Calculated properties

Be₃CaO₄ [P6̄2c] / r²SCAN / unit cell volume: 155.8 Å³ / number of formula units Z: 2
CdMgPd₂Sr [I4̄m2] / TM / conventional cell volume (10 atoms): 219.9 Å³
BaRhZn2Ga [P4/mmm] / r²SCAN / cell volume (Z = 1): 114.1 Å³
AlF₆V [R3̄] / r2SCAN+U / cell volume V (hexagonal axes): 278.6 Å³ / number of atoms in the cell: 24
C₂SiTi [P4̄m2] / r²SCAN / unit cell volume (Z = 1): 47.01 Å³
ordered Ga₀.₄Al₀.₆P [C2] / PBEsol / cell volume (20 atoms): 406.5 Å³ / volume per atom: 20.33 Å³
Nb2S2TeSe [R3m] / PBE+D3(BJ) / volume of the unit cell (hexagonal axes, 36 atoms): 747.7 Å³ / volume per atom: 20.77 Å³
C₃Ge₃Si₅Ta [P3m1] / GFN1-xTB (tight binding) / unit cell volume: 196.6 Å³ / number of formula units Z: 1
aragonite-type lanthanum orthoborate / SevenNet-0 (machine-learned potential) / volume of the conventional unit cell (Z = 4): 253.2 Å³
O₉Pb₃SnTi₂ [Cmmm] / LDA / unit cell volume: 371.4 Å³ / number of formula units Z: 2
As₃Ga₄In₃Sb₄ [R3m] / SG4 / cell volume (hexagonal axes, Z = 3): 1191 Å³
AuHf₂Re [Fm3̄m] / r2SCAN+rVV10 / conventional cell volume (Z = 4): 290.1 Å³